ThZnAsN [R-3m, #166] / DFT-r2SCAN / energy above hull 0.0 meV/atom / cohesive energy 5.08 eV/atom / density 8.37 g/cm³ / formation energy with spin-orbit coupling -1.316 eV/atom
rubidium calcium chromium oxide (RbCaCrO4) [P2_1/m, #11] / r²SCAN+U / energy above hull 82 meV/atom / density 3.36 g/cm³
KPrP4O12 [P2_1, #4] / DFT-r2SCAN (remark: 4f levels left out) / energy above hull 0.0 meV/atom / density 3.28 g/cm³
NaBa4Al2B8O18Br3 [P4_2nm, #102] / DFT-r2SCAN / energy above hull 0.0 meV/atom / cohesive energy 6.23 eV/atom / density 4.01 g/cm³
C20H36N6NiS2 [P-1, #2] / r²SCAN+rVV10 / energy above hull 119 meV/atom / cohesive energy 4.41 eV/atom / density 1.48 g/cm³
SbSeF [P3m1, #156] / r²SCAN+rVV10 / energy above hull 105 meV/atom / cohesive energy 3.30 eV/atom / density 5.75 g/cm³ / formation energy with spin-orbit coupling -1.160 eV/atom
gadolinium ruthenium oxide (Gd2RuO6) [C2/c, #15] / DFT-r2SCAN / energy above hull 15 meV/atom / cohesive energy 6.04 eV/atom / density 7.18 g/cm³
RaCdOTe [P6_3mc, #186] / r²SCAN+rVV10 / energy above hull 0.0 meV/atom / cohesive energy 3.78 eV/atom / density 6.84 g/cm³ / formation energy with spin-orbit coupling -1.686 eV/atom